Simulation summary

nickel rhodium oxide (NiRhO$_{4}$) (No. 109) was studied in r2SCAN+U, where its Ni atomic magnetic moment μ(Ni) equals 1.15 μ_B and its Rh atomic magnetic moment μ(Rh) equals -0.08 μ_B.

Within r2SCAN, La$_{11}$Mg$_{9}$Co$_{4}$ intermetallic (No. 65) is found to have a Co atomic magnetic moment μ(Co) of 1.55 μ_B.

Within r2SCAN+U, cobalt manganese titanium oxide (CoMn$_{2}$TiO$_{6}$) (No. 146) is found to have a Co atomic magnetic moment μ(Co) of -2.57 μ_B and a Ti atomic magnetic moment μ(Ti) of 0.04 μ_B.